Mg3Sb2 (space group P-3m1); r²SCAN+rVV10 and r²SCAN; hole Frohlich coupling: 0.690; hole polaron binding: 19 meV; hole polaron mass: 0.29 m_e; mean longitudinal polar phonon: 27 meV
CsErTe₃Zn (space group #63); r²SCAN+rVV10 and r²SCAN; hole Frohlich coupling: 1.58; hole polaron binding: 27 meV; hole polaron mass: 0.57 m_e; mean longitudinal polar phonon: 17 meV
ZnGa2SiAs4 (space group I-42m); r²SCAN; hole Frohlich coupling: 0.149; hole polaron binding: 5.1 meV; mean longitudinal polar phonon: 35 meV
CuGa₅Te₈ (space group #5); r²SCAN+rVV10 and r²SCAN; hole Frohlich coupling: 0.293; hole polaron binding: 6.5 meV; mean longitudinal polar phonon: 22 meV